With HSE06 hybrid DFT, we obtain for BiMgVO5 (P2_1/c, monoclinic) a theoretical band gap of 4.5 eV.

With DFT-LDA, we obtain for a Sn dopant on a Ga site in LaCu2GaGe (I4mm, tetragonal) (substitution level 1/5) a density of states within about 0.4 eV of the Fermi level of 0.360 states/eV per atom.

Calculations on Cs2Sn2Cl5I (Amm2, orthorhombic) (ε_biax = +1% in the (001) plane) with HSE06 hybrid DFT yield a lowest optical phonon at the zone centre (negative if imaginary) of -107.2 cm⁻¹.

With r2SCAN meta-GGA, we obtain for the (101) surface of MoPt3Si4 (Pnma) (ending in Pt (out of Pt2Si) over PtSi (out of Pt2Si) and Pt2Si2) an outer atoms move out from slab middle (Pt) of -0.26 Å.

With r²SCAN+rVV10, we obtain for P42/mnm MoO2(101) on R3m ZrCl2(0001) a shortest distance across of 2.99 Å and an interface dipole of 0.34 eV.

With r2SCAN meta-GGA, we obtain for YSc2ZrSb2 (I4mm, tetragonal) a wavelength (dip in reflectance) of 510 nm and a reflectance (dip in reflectance) of 38 %.

When Mg2Ge (Fm-3m) is measured, the band gap is 0.57 eV (CaF2 type, indirect, optical). Calculations on antifluorite Mg2Ge with r2SCAN meta-GGA yield a theoretical band gap of 0.4 eV.

Calculations on HfCuGe (P6_3/mmc, hexagonal) with r2SCAN meta-GGA yield a permittivity at 633 nm (ε1) of 1.0 and a permittivity at 633 nm (ε2) of 24.

Calculations on Cs2GaTiS4 (Fddd, orthorhombic) with r²SCAN+rVV10 yield a net moment of 0.0 μB per atom.

Calculations on PdGeSb (P21/c) with r2SCAN meta-GGA yield an interband ε2 (3 eV) of 24 and an interband ε2 (5 eV) of 7.8.

Calculations on Cu2Mn(AsO4)2 (P-1) with r²SCAN+U shifted to the HSE06 gap yield a refractive index at long wavelengths of 1.97, an electronic permittivity of 3.88, a refractive index at 589 nm of 2.10, a birefringence at long wavelengths of 0.083, a birefringence at 589 nm of 0.127 and a Abbe number of 5.3.

Calculations on rock-salt ScN with a photovoltaic cell's simulation (drift-diffusion, with HSE06's gap and AMSET on r²SCAN's bands) yield a cell efficiency under the laser at 520 nm of 16.2 %, a fill factor under the laser at 520 nm of 74 %, a short-circuit current per watt under the laser at 520 nm of 410 mA/W and an open-circuit voltage under the laser at 520 nm of 0.54 V.